Computed values

cobalt aluminum silicide (CoAl2Si2) (space group C2/m, monoclinic)
functional: r²SCAN
NN Co–Si separation: 2.27 angstrom
NN Co–Al separation: 2.42 angstrom

MnCoNi2 intermetallic (space group I4/mmm, tetragonal)
functional: r²SCAN
NN Co–Ni separation: 2.51 angstrom
NN Mn–Ni separation: 2.51 angstrom

ScMgRuCu intermetallic (space group F-43m, cubic)
functional: r²SCAN
NN Mg–Ru separation: 2.73 angstrom
NN Sc–Cu separation: 2.73 angstrom
NN Sc–Ru separation: 2.73 angstrom

MoMnP (space group P-62m)
functional: r²SCAN
NN Mn–P separation: 2.31 angstrom
NN Mo–P separation: 2.47 angstrom

Na3ScSb2Te6 (space group C2/m, monoclinic)
functional: r2SCAN+rVV10
NN Sc–Te separation: 2.95 angstrom
NN Sb–Te separation: 3.06 angstrom
NN Na–Te separation: 3.19 angstrom

3R-Lu2CCl2
functional: r2SCAN+rVV10
NN Lu–C separation: 2.44 angstrom
NN Lu–Cl separation: 2.69 angstrom

Hf4CoCu3 intermetallic (space group Pmm2, orthorhombic)
functional: r²SCAN
Cu–Cu nearest-neighbor distance: 2.57 angstrom
NN Hf–Co separation: 2.61 angstrom
NN Co–Cu separation: 2.63 angstrom
NN Hf–Cu separation: 2.69 angstrom

Pd2MnAl intermetallic (space group P4/mmm, tetragonal)
functional: r²SCAN
NN Pd–Al separation: 2.60 angstrom
NN Pd–Mn separation: 2.76 angstrom

LaNi3Pt2 intermetallic (space group Cmmm, orthorhombic)
functional: r²SCAN
Ni–Ni nearest-neighbor distance: 2.41 angstrom
NN Ni–Pt separation: 2.56 angstrom
NN La–Ni separation: 3.01 angstrom

Mg8RuAu2 intermetallic (space group Immm, orthorhombic)
functional: r²SCAN
NN Mg–Au separation: 2.78 angstrom
NN Mg–Ru separation: 2.80 angstrom

Er3CuSiS7 (space group P63, hexagonal)
functional: r²SCAN
NN Si–S separation: 2.10 angstrom
NN Cu–S separation: 2.22 angstrom
NN Er–S separation: 2.72 angstrom

yttrium nickel germanide (Y3Ni2Ge2) (space group Immm, orthorhombic)
functional: r²SCAN
Ni–Ni nearest-neighbor distance: 2.28 angstrom
NN Ni–Ge separation: 2.41 angstrom
NN Y–Ni separation: 2.79 angstrom

Y5RuPd4 intermetallic (space group P4/mmm, tetragonal)
functional: r²SCAN
NN Y–Ru separation: 2.95 angstrom
NN Y–Pd separation: 3.00 angstrom

rubidium sodium vanadium fluoride (Rb2NaVF6) (space group R-3m, rhombohedral)
functional: r2SCAN+U
NN V–F separation: 1.95 angstrom
NN Na–F separation: 2.27 angstrom
NN Rb–F separation: 2.99 angstrom

rubidium dysprosium sulfide (RbDyS2) (space group R-3m, rhombohedral)
functional: r2SCAN+rVV10
NN Dy–S separation: 2.76 angstrom
NN Rb–S separation: 3.30 angstrom

Mg2HfZr9 (space group P4/mmm)
functional: r²SCAN
Zr–Zr nearest-neighbor distance: 3.14 angstrom
NN Hf–Zr separation: 3.17 angstrom
NN Mg–Zr separation: 3.17 angstrom